Computed values

According to r2SCAN meta-GGA, VCo2Cu [Fm-3m] has a net magnetic moment of 0.00 μB per formula unit.
According to r2SCAN meta-GGA, YRhB2O6 [C2/c] has a net magnetic moment of 0.00 μB per formula unit.
At the r2SCAN meta-GGA level, LiGa2 [F-43m] shows a net magnetic moment of 0.00 μB per formula unit.
At the r²SCAN+D4 level, beta-BiI [C2/m] shows a net magnetic moment of 0.00 μB per formula unit.
At the r²SCAN+rVV10 level, Na3Cu3Se2S [Cmcm] shows a net magnetic moment of 0.00 μB per formula unit.
According to r²SCAN+rVV10, Ge2AsSe2 [R3m] has a net magnetic moment of 0.00 μB per formula unit.
According to r2SCAN meta-GGA, LuNiP [P-6m2] has a net magnetic moment of 0.00 μB per formula unit.
At the HSE06 hybrid DFT level, Sn3Ta2O8 [C2/c] shows a net magnetic moment of 0.00 μB per formula unit.
According to r²SCAN+rVV10, La3CBr5 [C2/c] has a net magnetic moment of 0.00 μB per formula unit.
According to HSE06 hybrid DFT, LiFe2B2 [I4/mmm] has a net magnetic moment of 0.00 μB per formula unit.
According to r2SCAN meta-GGA, RbKCaAuBi [P4/nmm] has a net magnetic moment of 0.00 μB per formula unit.
According to r²SCAN+U, VSb2O6 [P-31m] has a net magnetic moment of 0.00 μB per formula unit.
According to r2SCAN meta-GGA, ZrNi4Zn [F-43m] has a net magnetic moment of 0.00 μB per formula unit.
According to r²SCAN+rVV10, Cs2KAcI6 [P2_1/c] has a net magnetic moment of 0.00 μB per formula unit.
At the r2SCAN meta-GGA level, TiTaSi4 [Amm2] shows a net magnetic moment of 0.00 μB per formula unit.
At the r2SCAN meta-GGA level, LiMgNi4B3 [C222] shows a net magnetic moment of 0.00 μB per formula unit.